Computed values

compound	space group	system	functional	remark	result	measured
InTi3Se6	Cm	-	r2SCAN+rVV10	-	average volume per atom 25.0 A^3/atom	-
YLuO3	R3c	(11-20) surface, 5.7 Å film	DFT (PBEsol)	-	surface ionization energy 5.58 eV	-
tetragonal Y₂Pt₉In	P4/mmm	-	r2SCAN meta-GGA	-	N(EF) with SOC 0.75 per eV per atom	-
monoclinic FePSe	P2₁/c	-	r2SCAN meta-GGA	-	convex hull distance ΔE_hull 3 meV per atom; crystal binding energy relative to isolated atoms 3.91 eV atom⁻¹; mass per unit volume 6.31 g/cm3	density = 6.2 g/cm³ (arsenopyrite type, 298 K, X-ray density)
chalcocyanite (CuSO₄)	-	absolute temperature 600 K	r2SCAN meta-GGA	-	median mean free path (MFP) of heat-conducting phonons 4.2 nm; median velocity of the phonons responsible for heat conduction 2.7 km/s; median τph (heat carriers) 1.5 ps	-
monoclinic CrW₂Te₂Se₄	Pc	-	HSE06 hybrid DFT	-	theoretical E_gap 0.00 eV	-
LaMg2Ag4	I4/mmm	-	r2SCAN meta-GGA	metallic, and in good metals electrons carry most of the heat	electron thermal conductivity ke at 300 K (WF law) 37 W/m-K; Pugh's ratio B/G 2.70; compressional wave velocity 3.85 km/s; S-wave velocity VS 1.92 km/s; average sound speed v_avg 2.15 km/s; Debye temperature θD 233 K; minimum lattice thermal conductivity κ_min 0.56 W/m-K	-
Ba2Sr3In5Sn	P-6m2	neutral In-on-Sr antisite (5-fold site), 33-atom cell	r2SCAN meta-GGA	-	electronic density of states near the Fermi level (within about 0.4 eV) 0.432 states/eV per atom	-
rhombohedral ordered AuSb₀.₅As₀.₅	R3̄m	-	r2SCAN meta-GGA	-	unscreened free-electron (Drude) plasma energy 8.15 eV; lowest of the three principal unscreened plasma energies 7.57 eV; lowest plasmon energy 9.82 eV; negative of the ratio of the real to the imaginary part of the permittivity at 633 nm 1.4; solar absorptance αs (opaque) 17 %; daylight transmittance of a 10 nm film 19 %	-
cubic Ca₃LaP₃	P2₁3	-	r2SCAN meta-GGA	-	lanthanum electric field gradient (Vzz) -5.17 ×10²¹ V/m²; La-site field-gradient asymmetry parameter 0.00; magnitude of CQ(La) 25.7 MHz; highest zero-field quadrupole resonance frequency of the La nuclei 5.52 MHz; phosphorus electric field gradient (Vzz) 2.71 ×10²¹ V/m²; P-site field-gradient asymmetry parameter 0.77	-
rhombohedral Cr₂O₃	R3̄	-	HSE06 hybrid DFT	-	theoretical E_gap 3.94 eV	Cr2O3 (R-3c): band gap = 3.3 eV (crystalline)
Cmcm Y₃Ge₄ (001)/P3̄m1 MgO₂H₂ (0001) junction	-	-	r2SCAN+rVV10	this method failed a lab check: work of separation	interfacial work of separation 0.76 J m⁻²	-
ZnMn2Se4	Fd-3m	-	r2SCAN meta-GGA	-	optical dielectric constant (real part, 633 nm) 2.9; ε2 at 633 nm 5.3	-
orthorhombic SrMgAl	Imma	-	r2SCAN meta-GGA	-	unscreened free-electron (Drude) plasma energy 4.66 eV; lowest of the three principal unscreened plasma energies 3.99 eV; lowest plasmon energy 10.94 eV; negative of the ratio of the real to the imaginary part of the permittivity at 633 nm 0.59; solar absorptance αs (opaque) 33 %; daylight transmittance of a 10 nm film 34 %	-
rhombohedral perovskite BiAlO₃	-	Cl substitutional on O (ClO)	r2SCAN with HSE06 band edges	further charges may be stable	unpaired-spin count for q = +1 0.00; unpaired-spin count for q = 0 1	-
tetragonal Ag₂CuSbSe₄	I4̄2m	-	r2SCAN+rVV10	-	ρ × λ (worst axis) 161 ×10⁻¹⁶ Ω m²	-